Simulation summary

## CdHgSeTe in Pmm2
PET-OMat-S (machine-learned potential) results
unit cell volume: 133.8 Å³
number of formula units Z: 1